[r²SCAN] CdHfO3 in Pnma: cell volume V (Z = 4) = 248.8 Å³
[r2SCAN+D3(BJ)] Ti₂Pt₃Se₁₀ in C2/m, #12: unit cell volume (30 atoms) = 654.7 Å³, volume per atom = 21.82 Å³
[PBEsol] Na3H2F in I4/mmm: volume of the unit cell (Z = 2) = 158.3 Å³
[r2SCAN+D3(BJ)] Hf4ZrS5Se5 in Cm: unit cell volume (30 atoms) = 715.1 Å³
[PBE0] Na2SO3 in P-3: cell volume = 159.1 Å³, number of atoms in the cell = 12
[PBEsol] SrCaAg₄S₄ in C2/m, #12: conventional cell volume = 411.2 Å³, number of formula units Z = 2, volume per atom = 20.56 Å³
[PBE] Mo₂SiGe in P2₁, #4: unit-cell volume = 120.5 Å³, number of formula units Z = 2
[PET-OMat-S (machine-learned potential)] Na₂MnCl₄ in Pbam, #55: unit cell volume = 325.6 Å³, number of formula units Z = 2
[optPBE-vdW] NaSc₂BiO₆ in R3, #146: conventional cell volume (hexagonal axes, 30 atoms) = 395.8 Å³
[r²SCAN] Ca2CoFe2N3 in Cmm2: unit-cell volume (16 atoms) = 243.8 Å³
[HISS] La₂PtSn₃ in Imm2, #44: conventional cell volume (12 atoms) = 334.0 Å³, volume per atom = 27.83 Å³
[PBE] In3P2As in P3m1: conventional cell volume (6 atoms) = 164.9 Å³, volume per atom = 27.49 Å³